Simulation summary

Within PET-OMat-S (machine-learned potential), AgLaMg (space group P$\bar{6}$2m, No. 189) is found to have a unit cell volume of 238.0 Å³, a number of atoms in the cell of 9 and a volume per atom of 26.45 Å³.
BaIn2Se4 (space group Pnma) was studied in r2SCAN meta-GGA, where its unit cell volume (Z = 4) equals 760.5 Å³ and its volume per atom equals 27.16 Å³.
Within r2SCAN meta-GGA, Ge$_2$Sb$_2$S$_5$ (space group Cm, No. 8) is found to have a unit cell volume (18 atoms) of 448.0 Å³.
bismuth triselenide (space group Pnma, No. 62) was studied in PET-MAD-S 1.6 (machine-learned potential), where its unit cell volume (20 atoms) equals 600.9 Å³.
PbSr$_2$S$_4$ (space group P2$_1$/m, No. 11) was studied in DFT-LDA, where its unit cell volume (Z = 2) equals 361.6 Å³.
Within r2SCAN meta-GGA, ReB (space group Pnma, No. 62) is found to have a unit cell volume of 81.75 Å³ and a number of atoms in the cell of 8.
Within DFT (PBEsol), PdCo$_5$ (space group P$\bar{3}$m1, No. 164) is found to have a unit cell volume of 67.62 Å³ and a number of formula units Z of 1.
Sn2GeSiO8 (space group Cmmm) was studied in DFT (PBEsol), where its unit cell volume equals 248.1 Å³ and its number of atoms in the cell equals 24.